crystal  symmetry  method  remark  magnetic moment per formula unit [μB]
hexagonal CoHfIr3Re3  No. 187  r²SCAN  -  0.00
CoTl2O4  Cmcm  r²SCAN  another spin order may be lower  3.11
trigonal CGa2GeMn4  No. 164  r²SCAN  another spin order may be lower  11.92
cubic Al4Mo  No. 229  r²SCAN  -  0.00
TaNbC  P-3m1  r²SCAN  -  0.00
VPt3  Pm-3m  r²SCAN  -  1.39
PtGe2Se4  P2/m  r²SCAN  -  0.00
monoclinic CaFeGe2Ir  No. 5  HSE  another spin order may be lower  3.01
triclinic AsF7Ge  No. 1  rev-vdW-DF2  -  0.00
trigonal Mn3Nb2O9Zn  No. 158  r2SCAN+U  -  5.00
ilmenite nickel(II) titanate  No. 148  AM05+U  other calculations of this phase find no net moment  2.0
trigonal CTaW  No. 156  r²SCAN  -  0.00
orthorhombic B4Mn5Sc2  No. 69  r²SCAN  -  8.87
orthorhombic Ge2MnSSe2  No. 44  HSE  another spin order may be lower  5.00
cubic FeNSc3  No. 221  GGA-PBEsol  doubtful; another spin order may be lower  0.72
tetragonal CoLaMnSi2  No. 119  LAK  other calculations of this phase find no net moment  3.37